Calculated properties

Crystal	Space group	Theory	Plasma frequency ω<sub>p</sub> [eV]	√⟨v_F²⟩ [×10⁵ m/s]	ρ<sub>0λ</sub> product [×10⁻¹⁶ Ω m²]	Minimum plasma energy ħω_p [eV]	Maximum plasma frequency [eV]	ρλ along the most favorable axis [×10⁻¹⁶ Ω m²]
FeCoAl12	Amm2	r²SCAN	3.48	4.51	19.8	2.92	3.78	15.7